First-principles data

According to r2SCAN+rVV10, TlCuSe4 in Pna21, no. 33 has a theoretical minimum vertical gap between the valence and conduction bands of 1.09 eV.
At the HSE06 level, BaIn2Sb4 in Pnma, no. 62 shows a theoretical minimum vertical gap between the valence and conduction bands of 0.66 eV, a theoretical band gap including spin-orbit coupling of 0.49 eV and a theoretical direct band gap with SOC of 0.55 eV. Experimentally, BaIn2Sb4 (Pnma) has a band gap of 0.1 eV (approximate).
At the HSE06 level, La2Fe2Te5 in Cmc21, no. 36 shows a theoretical minimum vertical gap between the valence and conduction bands of 0.59 eV.
At the HSE06 level, C8H14N4O4S2Zn in C2/c shows a theoretical minimum vertical gap between the valence and conduction bands of 3.82 eV and a theoretical band gap including spin-orbit coupling of 3.79 eV.